Calculated properties

Formula & Symmetry & Functional & Result \\
\hline
Hf2AuAl2 & P4/mbm, No. 127 & r2SCAN meta-GGA & resistivity times mean free path along worst axis 65.6 ×10⁻¹⁶ Ω m² \\
La3Ni2Pt7 & R-3m, No. 166 & r2SCAN meta-GGA & resistivity times mean free path along worst axis 24.2 ×10⁻¹⁶ Ω m²; spin polarisation of current 1 % \\
Au4Ga3 & I4/mmm, No. 139 & r2SCAN meta-GGA & resistivity times mean free path along worst axis 31.0 ×10⁻¹⁶ Ω m² \\
V4CoIr4 & I4/mmm, No. 139 & r2SCAN meta-GGA & resistivity times mean free path along worst axis 17.3 ×10⁻¹⁶ Ω m² \\